crystal  symmetry  case  theory  remark  result  lab value
LaNiGa2Al4  P4/mmm  -  r2SCAN meta-GGA  -  density of electronic states at ε_F 0.18 per eV per atom  -
zinc-blende AlP  F-43m  +2% uniaxial strain along [110]  r2SCAN meta-GGA  -  min. optical phonon freq. at Γ (imag. as negative) 431.7 cm^-1; directionally averaged lattice thermal conductivity κ_L at 300 K 106.0 W/(m K); isotopically pure lattice thermal conductivity κ_pure at 300 K, averaged over x, y and z 106.0 W/(m K)  unstrained AlP (zincblende, F-43m): thermal conductivity 0.9 W/(cm K)
Al3AsSb2  P-4m2  -  DFT (PBEsol)  -  directional harmonic mean hole mass ⟨1/m_h*⟩⁻¹ 0.185 mₑ; shear modulus (VRH average) 31.66 GPa; Young's modulus (Voigt–Reuss–Hill average) 80.53 GPa; C11 107.5 GPa; C12 25.35 GPa  -
Cs3AlO3  P21/c  -  r2SCAN0  -  calculated direct gap E_g^dir 4.86 eV; density 4.82 g/cm³; formation energy with respect to competing phases -10 meV per atom  -
Zr2Cr3Si4  P21/c  -  r2SCAN meta-GGA  -  density of electronic states at ε_F 0.32 per eV per atom  -
AgAlSiTe4  I-4  -  r2SCAN meta-GGA  signs depend on the cell's orientation  SHG tensor component d14 74.6 pm/V; SHG tensor component d31 -28.8 pm/V  -
Rb2CdUTe4  P2/m  -  r2SCAN+rVV10  -  formation energy per atom -1.00 eV atom⁻¹  -
Ta2Ru3Pd3  Pmmm  -  r2SCAN meta-GGA  -  Fermi-level density of states g(E_F) in the presence of SOC 0.62 per eV per atom  -
Pu2Br4F  R-3m  -  r2SCAN+U  -  interband ε_2 at 0.5 eV 0.00; interband ε_2 at 0.75 eV 0.01; interband ε_2 at 1 eV 0.28; interband ε_2 at 1.25 eV 0.17; interband ε_2 at 1.5 eV 0.16; interband ε_2 at 2 eV 0.27  -
CsMgBiBr6  P312  -  r2SCAN meta-GGA  -  min. optical phonon freq. at Γ (imag. as negative) 27.51 cm^-1  -
V  Im-3m  -  r2SCAN, Reuss's bound at 300 K  -  bulk elastic modulus 187 GPa  bulk modulus 161.9 GPa (isothermal)
amorphous SiO2/largely crystalline HfO2 with a mixed oxide layer of 50% Lu and 50% Mo  -  -  r2SCAN meta-GGA  a learned potential made the glass  threshold voltage shift -0.122 V; thickness increase 3.494 Å; formation energy per cation from the crystalline oxide -0.100 eV  -
Ag7PdF12  R-3  -  r2SCAN meta-GGA  -  magnetization 0.038 T; spin polarisation P(E_F) -62 %  -
CsNa2Sb  R-3m  -  PET-MAD-S 1.6 (machine-learned potential)  -  shear modulus (VRH average) 10.49 GPa; Young's modulus (Voigt–Reuss–Hill average) 24.49 GPa; C11 41.85 GPa; C12 7.61 GPa; C13 3.25 GPa; C33 14.25 GPa  -
pentahydrite (MgSO4·5H2O)  -  -  r2SCAN+rVV10  -  elastic stiffness C11 50.5 GPa; elastic stiffness C12 25.7 GPa; elastic stiffness C13 17.9 GPa; elastic stiffness C22 67.3 GPa; elastic stiffness C23 19.4 GPa; elastic stiffness C33 50.3 GPa  -
Cs2BaPu3O12  P-1  -  r2SCAN meta-GGA  -  electron density-of-states effective mass 5.5 mₑ; effective DOS N_c (T = 300 K) 3.2e+20 cm⁻³; energy difference from the first conduction band to the next with the same spin 0.04 eV; separation between the spin-up and spin-down conduction band minima 0.05 eV; effective mass of a hole (m*_h) 17 mₑ; effective hole mass for density of states calculations 7.7 mₑ  -